First-principles data

At the r2SCAN level, Y5Mo2C7 (space group Cmmm) shows an unscreened intraband plasma energy of 2.40 eV, a smallest eigenvalue of the unscreened plasma frequency tensor of 1.34 eV, a lowest bulk plasmon energy of 15.14 eV, a solar absorptance αs (opaque) of 56 %, a visible light transmission (VLT) through a 10 nm film of 29 % and a width of the energy range where the principal components of Re ε differ in sign of 0.05 eV.
According to r2SCAN, Ba₂RhN₂ (space group #139) has an unscreened intraband plasma energy of 1.34 eV, a lowest bulk plasmon energy of 0.60 eV, a width of the transparency window above the plasmon of 0.49 eV, a solar absorptance αs (opaque) of 71 % and an average interband ε₂ between 800 and 2500 nm of 3.2.
At the r2SCAN level, La₈Ir₃Au₃N (space group #166) shows an unscreened intraband plasma energy of 2.49 eV, a smallest eigenvalue of the unscreened plasma frequency tensor of 2.24 eV, a lowest bulk plasmon energy of 11.37 eV, a LSPR quality factor −ε′/ε″ (λ = 633 nm) of 0.29, a solar absorptance αs (opaque) of 47 % and a visible light transmission (VLT) through a 10 nm film of 50 %.
At the r2SCAN level, Sr₂CaPt₄Ge₃ (space group #115) shows an unscreened intraband plasma energy of 3.74 eV, a smallest eigenvalue of the unscreened plasma frequency tensor of 3.22 eV, a lowest bulk plasmon energy of 13.34 eV, a LSPR quality factor −ε′/ε″ (λ = 633 nm) of 0.56 and a solar absorptance αs (opaque) of 45 %.